Computed values

* CdPb3TeSSe2 (space group Amm2, #38): GGA-PBEsol volume of the unit cell (Z = 2) 452.4 Å³
* CsCl-type TiFe: DFT-LDA conventional cell volume (2 atoms) 24.04 Å³
* Tl2MnBrCl3 (space group Immm, #71): r2SCAN+U+rVV10 unit-cell volume 409.1 Å³, number of atoms in the cell 14
* SrCaCr2P2 (space group P4mm, #99): r2SCAN meta-GGA volume of the conventional unit cell (6 atoms) 123.4 Å³
* TiBO3 (space group C2/c): r2SCAN+U unit-cell volume (Z = 4) 189.8 Å³
* Tl2GeI4 (space group I4/mmm, #139): PET-OMAD-S (machine-learned potential) unit cell volume (14 atoms) 552.0 Å³, volume per atom 39.43 Å³
* CsCrTe2 (space group R3m, #160): r2SCAN meta-GGA unit cell volume (hexagonal axes) 395.8 Å³, number of atoms in the cell 12
* Na3SrNiGe (space group P-3m1, #164): r2SCAN meta-GGA unit cell volume (12 atoms) 398.9 Å³, volume per atom 33.24 Å³
* Cu2B3S4 (space group R3m, #160): GGA-PBE unit-cell volume (hexagonal axes, 54 atoms) 783.5 Å³
* Rb4KCu3F12 (space group I4/mmm, #139): r2SCAN meta-GGA cell volume 608.4 Å³, number of formula units Z 2
* ScInCrF6 (space group C2, #5): HSE06 hybrid DFT volume of the conventional unit cell 332.2 Å³, number of atoms in the cell 18
* Sc6NiRh2 (space group Fmmm, #69): r2SCAN meta-GGA unit cell volume 690.5 Å³, number of atoms in the cell 36
* Li2ScReN4 (space group I212121): r2SCAN meta-GGA unit cell volume (32 atoms) 415.0 Å³
* zinc-blende AlP (space group F-43m, #216): PET-OMat-S (machine-learned potential) unit cell volume 167.1 Å³, number of atoms in the cell 8, volume per atom 20.89 Å³
* Y3BiO6 (space group R-3, #148): GGA-PBEsol volume of the conventional unit cell (hexagonal axes, 60 atoms) 917.8 Å³
* Zr3Ge3N8 (space group R3, #146): PET-OMAD-S (machine-learned potential) (remark: doubtful: it relaxed to a cell whose proportions differ from the given one's by over 8%) volume of the conventional unit cell (hexagonal axes) 526.8 Å³, number of atoms in the cell 42
* ScIr3Al2 (space group P4/mmm, #123): r2SCAN meta-GGA unit cell volume (Z = 1) 86.61 Å³, volume per atom 14.44 Å³
* Ga7AlTe2Se6 (space group P3m1, #156): PET-MAD-S 1.6+D3(BJ) (machine-learned potential) unit cell volume 412.6 Å³, number of atoms in the cell 16, volume per atom 25.79 Å³
* FeAsP (space group P2/m): r2SCAN meta-GGA unit cell volume (Z = 2) 82.71 Å³
* LiAlW4Si7N16 (space group R-3m, #166): r2SCAN meta-GGA unit cell volume (hexagonal axes) 1824 Å³, number of formula units Z 6
* A15 Nb3Sn (space group Pm-3n, #223): DFT-LDA unit cell volume (8 atoms) 143.4 Å³
* Sr2TiSnO6 (space group Fm-3m, #225): SevenNet-l3i5 (machine-learned potential) cell volume V 522.8 Å³, number of formula units Z 4
* PtTh3H4O4 (space group P4/mmm, #123): r2SCAN meta-GGA unit cell volume (12 atoms) 145.8 Å³, volume per atom 12.15 Å³
* La2YH6F3 (space group R-3m, #166): SevenNet-l3i5 (machine-learned potential) unit cell volume (hexagonal axes) 568.4 Å³, number of atoms in the cell 36